Simulation summary

GFN1-xTB (tight binding) run on GeSi4C5 in R3m finished: unit cell volume (hexagonal axes) = 344.4 Å³, number of formula units Z = 3, volume per atom = 11.48 Å³
DFT-PBEsol run on thortveitite-type Sc2Ge2O7 in C2/m finished: unit cell volume (Z = 2) = 273.9 Å³
MACE-MPA-0 (machine-learned potential) run on Ta3NbO10 (tantalum niobium oxide) in Pm finished: unit cell volume (14 atoms) = 244.5 Å³
LAK run on Bi3O4Cl in C2/c finished: unit cell volume = 637.4 Å³, number of formula units Z = 4
DFT (LDA) run on In4SSeTe4 in Pm finished: unit cell volume = 269.6 Å³, number of atoms in the cell = 10, volume per atom = 26.96 Å³
r²SCAN+rVV10 run on CuGaGe2P4 in Pc finished: unit cell volume (16 atoms) = 306.7 Å³
DFT-PBEsol run on intermetallic Au6CuIn2 in P42/mnm finished: unit cell volume = 309.5 Å³, number of formula units Z = 2
DFT (r2SCAN) run on intermetallic TaNb4W in C2/m finished: unit cell volume (Z = 2) = 211.1 Å³
PET-MAD-S 1.6 (machine-learned potential) run on Cs2LiBiBr6 in Fm-3m finished: unit cell volume (40 atoms) = 1398 Å³
DFT-PBEsol run on scheelite-type SrMoO4 finished: unit cell volume (24 atoms) = 345.4 Å³, volume per atom = 14.39 Å³
DFT-PBEsol run on B6P in R-3m finished: unit cell volume (hexagonal axes) = 364.1 Å³, number of atoms in the cell = 42
PET-OMat-S (machine-learned potential) run on Co6HfZrTiSi6 in Fmm2 finished: unit cell volume = 796.2 Å³, number of formula units Z = 4
DFT-PBEsol run on Ag2CrO2 (silver chromium oxide) in P-3m1 finished: unit cell volume (5 atoms) = 63.50 Å³, volume per atom = 12.70 Å³
DFT-PBEsol run on layered alpha-LiAlO2 finished: unit cell volume (hexagonal axes, Z = 3) = 96.77 Å³, volume per atom = 8.064 Å³
DFT (r2SCAN) run on CoFe4B12N12Se3S2 in C2/m finished: unit cell volume (Z = 4) = 1788 Å³, volume per atom = 13.15 Å³
PBE+D3(BJ) run on monoclinic InSe finished: unit cell volume (8 atoms) = 205.9 Å³
DFT (r2SCAN) run on intermetallic Mg2Pd3Sn2 in R3m finished: unit cell volume (hexagonal axes) = 386.6 Å³, number of formula units Z = 3
BLYP run on CsCl-type HfRh finished: unit cell volume = 36.44 Å³, number of formula units Z = 1
DFT-PBEsol run on Ba3Mn2Se8 in R-3m finished: unit cell volume (hexagonal axes, 39 atoms) = 1067 Å³, volume per atom = 27.37 Å³
DFT (r2SCAN) run on KCN5O2 in Cc finished: unit cell volume = 497.2 Å³, number of atoms in the cell = 36
rVV10 run on BiPbF7 in P-1 finished: unit cell volume = 285.9 Å³, number of atoms in the cell = 18
DFT (r2SCAN) run on Hf3Ti7Ga3Sb3 (hafnium titanium gallium antimonide) in P-62m finished: unit cell volume (16 atoms) = 293.9 Å³
PET-OMat-S (machine-learned potential) run on intermetallic ZrCoNiZn in F-43m finished: unit cell volume = 224.2 Å³, number of atoms in the cell = 16, volume per atom = 14.01 Å³
DFT-PBEsol run on Cs2CoS2 (cesium cobalt sulfide) in Ibam finished: unit cell volume = 594.0 Å³, number of formula units Z = 4
MACE-MPA-0+D3(BJ) (machine-learned potential) run on ScGeNO2 in Imma finished: unit cell volume (Z = 4) = 200.7 Å³, volume per atom = 10.03 Å³
SCAN run on HfGeSiO6 in P2 finished: unit cell volume = 161.0 Å³, number of atoms in the cell = 9, volume per atom = 17.88 Å³
hybrid DFT (HSE06) run on Zr2WAu in Fm-3m finished: unit cell volume = 304.0 Å³, number of formula units Z = 4
DFT (r2SCAN) run on CsBa2InPa2O9 in P3m1 finished: unit cell volume = 249.3 Å³, number of formula units Z = 1
DFT (r2SCAN) run on intermetallic ScZr3 in P4/mmm finished: unit cell volume = 94.67 Å³, number of formula units Z = 1, volume per atom = 23.67 Å³
PET-OMAD-S (machine-learned potential) run on YTi2Ga4 in I4/mmm finished: unit cell volume = 239.0 Å³, number of atoms in the cell = 14, volume per atom = 17.07 Å³
r²SCAN+D4 run on Rb2TeI6 in Fm-3m finished: unit cell volume = 1588 Å³, number of atoms in the cell = 36, volume per atom = 44.12 Å³
DFT-PBEsol run on SiSn in P-6m2 finished: unit cell volume = 107.5 Å³, number of formula units Z = 2